| Crystal | Symmetry | Theory | Result |
|---|---|---|---|
| Lu<sub>5</sub>In<sub>3</sub> | P6<sub>3</sub>/mcm | r2SCAN meta-GGA | indium 5p occupation number per atom 2.6; mean energy of the filled indium 5p states measured from the Fermi level -1.64 eV |
| Sc<sub>2</sub>RuGa<sub>3</sub> | R-3m | r2SCAN meta-GGA | scandium 3d occupation number per atom 1.8; mean energy of the filled scandium 3d states measured from the Fermi level -1.89 eV; ruthenium 4d occupation number per atom 7.5; mean energy of the filled ruthenium 4d states measured from the Fermi level -2.39 eV; gallium 4s occupation number per atom 1.0; mean energy of the filled gallium 4s states measured from the Fermi level -7.21 eV |
| U3Fe2Ge7 | Cmmm | r2SCAN meta-GGA | uranium 6d occupation number per atom 2.8; mean energy of the filled uranium 6d states measured from the Fermi level -3.43 eV; uranium 5f occupation number per atom 3.0; mean energy of the filled uranium 5f states measured from the Fermi level -0.67 eV; iron 3d occupation number per atom 6.9; mean energy of the filled iron 3d states measured from the Fermi level -2.19 eV |
| ScNi<sub>4</sub>Zn | F-43m | r2SCAN meta-GGA | scandium 3d occupation number per atom 2.1; mean energy of the filled scandium 3d states measured from the Fermi level -2.43 eV; nickel 3d occupation number per atom 8.9; mean energy of the filled nickel 3d states measured from the Fermi level -2.00 eV; zinc 3d occupation number per atom 10; mean energy of the filled zinc 3d states measured from the Fermi level -7.34 eV |